Calculated properties

When Zr6C3O2 (C2/m) is calculated with r²SCAN, the shear modulus G is 117 GPa, the elastic modulus is 291 GPa, the Poisson's ratio ν is 0.25, the mass density is 6.74 g cm⁻³, the bulk modulus is 192 GPa and the A_U is 0.02. We ran r²SCAN on CuY5S4 (C2/m) and found that its shear modulus G is 51.1 GPa, its elastic modulus is 128 GPa, its Poisson's ratio ν is 0.25, its mass density is 4.89 g cm⁻³, its bulk modulus is 85.9 GPa and its A_U is 0.80. We ran r2SCAN+rVV10 on CsS3 (P-1) and found that its shear modulus G is 8.6 GPa, its elastic modulus is 21.8 GPa, its Poisson's ratio ν is 0.27, its mass density is 3.15 g cm⁻³, its bulk modulus is 15.2 GPa and its A_U is 0.91. In experiments on it, the density is 3.076 g/cm³ (triclinic). When C13H10Cl2O3S (P-1) is calculated with r2SCAN+rVV10, the shear modulus G is 4.6 GPa, the elastic modulus is 12.2 GPa, the Poisson's ratio ν is 0.33, the mass density is 1.66 g cm⁻³, the bulk modulus is 11.2 GPa and the A_U is 1.6. When Re2Cs3SF10 (I4/mmm) is calculated with r²SCAN, the shear modulus G is 6.0 GPa, the elastic modulus is 16.3 GPa, the Poisson's ratio ν is 0.35, the mass density is 4.78 g cm⁻³, the bulk modulus is 16.1 GPa and the A_U is 1.2. We ran r2SCAN+rVV10 on U3PbCs4S12 (Im-3m) and found that its shear modulus G is 28.9 GPa, its elastic modulus is 73.2 GPa, its Poisson's ratio ν is 0.27, its mass density is 5.28 g cm⁻³, its bulk modulus is 52.6 GPa and its A_U is 1.3. When BiMgSrH (P4/nmm) is calculated with r²SCAN, the shear modulus G is 24.8 GPa, the elastic modulus is 60.3 GPa, the Poisson's ratio ν is 0.22, the mass density is 5.52 g cm⁻³, the bulk modulus is 34.1 GPa and the A_U is 0.56. We ran GGA-PBEsol on NiCo (P-6m2) and found that its shear modulus G is 112 GPa and its elastic modulus is 290 GPa. When NiCo (fcc, Fm-3m) is measured, the shear modulus is 69.6 GPa and the Young's modulus is 183.4 GPa (tensile test). We ran r2SCAN+rVV10 on Al2NiSe4 (R-3m) and found that its shear modulus G is 22.1 GPa, its elastic modulus is 55.7 GPa, its Poisson's ratio ν is 0.26, its mass density is 4.52 g cm⁻³, its bulk modulus is 35.4 GPa and its A_U is 2.2. We ran r²SCAN on Cr4BaS7 (P21/c) and found that its shear modulus G is 35.7 GPa, its elastic modulus is 90.0 GPa, its Poisson's ratio ν is 0.26, its mass density is 4.10 g cm⁻³, its bulk modulus is 62.5 GPa and its A_U is 0.96. When Hf2KN3 (P63/mmc) is calculated with r²SCAN, the shear modulus G is 86 GPa and the elastic modulus is 216 GPa. We ran r2SCAN+rVV10 on Bi8Te3 (R-3m) and found that its shear modulus G is 19 GPa and its elastic modulus is 49 GPa.